Simulation summary

When rock-salt HfN in Fm-3m (partner: Mg(0001)) is calculated with PBEsol, the work of adhesion to Mg(0001) (PBEsol) is 1.17 J/m², the ratio of work of adhesion to work of cohesion for the interface with Mg(0001) (DFT-PBEsol) is 0.931 and the PBEsol-calculated excess energy per unit area of the interface with Mg(0001) is 1.15 J/m².